With DFT-r2SCAN, we obtain for orthorhombic Li$_2$Sr$_3$Sn$_2$ (Immm, orthorhombic) a conventional cell volume of 489.9 Å³ and a number of atoms in the cell of 14.

With DFT-r2SCAN, we obtain for rhombohedral Na$_7$Sb$_6$S$_{13}$ (R-3, rhombohedral) a conventional cell volume (hexagonal axes) of 1792 Å³ and a number of atoms in the cell of 78.

Calculations on trigonal PoTe$_2$ (P-3m1, trigonal) with r²SCAN+D4 yield a conventional cell volume of 107.5 Å³, a number of atoms in the cell of 3 and a volume per atom of 35.83 Å³.

With r²SCAN+rVV10, we obtain for monoclinic Cs$_2$Br$_5$Cl (P2$_1$/m, monoclinic) a conventional cell volume of 585.9 Å³, a number of formula units Z of 2 and a volume per atom of 36.62 Å³.